Task: estimate the Boltzmann equation in the hybrid HSE06, with O's mass set to 69.5 result for pyrochlore yttrium pyrogermanate (temperature: 300, grain: 20, mass of: O, mass: 69.5).
Answer: mean LTC at room temperature and 20 nm grain size from BTE calculations with the HSE06 hybrid functional after changing one element's atomic mass 3.31 W m⁻¹ K⁻¹

Task: estimate the DFT (r2SCAN) result for tetragonal Ca-Ag-Cd compound Ca₂AgCd (P4/mmm).
Answer: ρph(300 K) in the ab plane 11.62 micro-ohm cm, ρc (phonon-limited, 300 K) 12.77 micro-ohm cm, total EPC strength λ 0.367 and conduction-electron mean free path at room temperature 8.855 nm

Task: estimate the DFT (r2SCAN) result for ScMnRuAl (F-43m).
Answer: mean combined spin moment of each Mn atom and the polarization it induces 3.1 μB

Q: What does DFT (r2SCAN) give for tetragonal Cr-Al compound CrAl₃ (I4/mmm)?
A: The shear elastic modulus is 90.0 GPa, the E-modulus is 208 GPa, the Poisson's ratio is 0.16, the theoretical density is 3.75 g cm⁻³, the bulk modulus (K) is 101 GPa and the universal elastic anisotropy index is 0.27.

Task: estimate the DFT (r2SCAN) result for orthorhombic V-Mo-Rh compound VMo₄Rh₅ (Pmmm).
Answer: average Bader charge of V 1.03 e, average Bader charge of Mo 0.66 e and average Bader charge of Rh -0.74 e

Task: estimate the r2SCAN+rVV10 with HSE06 band edges result for the trigonal lanthanum oxide (0001)/silicon(111) interface.
Answer: VBO (La₂O₃ − Si) -3.38 eV
Measurements on the interface of Si with La2O3 find a valence band offset of 3 eV (Si's edge is the higher, film, XPS).

Q: What does r2SCAN+rVV10 give for monoclinic NpPuBr₅ (neptunium plutonium bromide) (P2₁/m)?
A: The modulus of the Np atomic spin moment with SO coupling is 3.78 μB, the modulus of the Pu atomic spin moment with SO coupling is 5.02 μB and the spin contribution to the total magnetic moment with SOC is 9.73 μB per formula unit.

Task: estimate the r2SCAN+U result for trigonal Tl₃SrNi₂F₉ (thallium strontium nickel fluoride) (P3̄m1).
Answer: unsigned quadrupole coupling constant (QCC) of Ni 0.626 MHz and highest-frequency Ni NQR line 0.313 MHz

Q: What does DFT (r2SCAN) give for TiTaRh (Cmcm)?
A: The bare plasma frequency ωpl is 4.32 eV, the RMS Fermi velocity is 3.63 ×10⁵ m/s, the bulk resistivity × electron mean free path is 10.7 ×10⁻¹⁶ Ω m², the minimum plasma energy ħω_p is 3.84 eV, the ωp,max is 4.96 eV and the product of bulk resistivity and mean free path (ρ0λ) along the optimal axis is 7.98 ×10⁻¹⁶ Ω m².

Task: estimate the DFT (r2SCAN) result for tetragonal Ti₄Bi₂N (titanium bismuth nitride) (I4/mmm).
Answer: 3d orbital population per Ti atom (occupied states) 2.9, occupied Ti 3d band center relative to the Fermi level -1.89 eV, 6s orbital population per Bi atom (occupied states) 1.7, occupied Bi 6s band center relative to the Fermi level -11.79 eV, 6p orbital population per Bi atom (occupied states) 3.8 and occupied Bi 6p band center relative to the Fermi level -3.44 eV

Task: estimate the DFT (PBEsol) result for CoPt2Cu2Al (Fmm2).
Answer: longest center-to-vertex distance in the Pt coordination polyhedron 2.920 Å

Q: What does r2SCAN+rVV10 give for Rb3Ac2PuS6 (C2/m)?
A: The electric field gradient Vzz at Ac is 17.3 ×10²¹ V/m² and the electric field gradient asymmetry η at the actinium nucleus is 0.01.